First-principles data

rhombohedral RbSmS$_{2}$ in R$\bar{3}$m, electron transport / r²SCAN+SOC / highest power factor over relaxation time (300 K): 12 ×10¹⁰ W/(m K² s) / highest power factor over relaxation time (600 K): 33 ×10¹⁰ W/(m K² s) / highest power factor over relaxation time (900 K): 58 ×10¹⁰ W/(m K² s)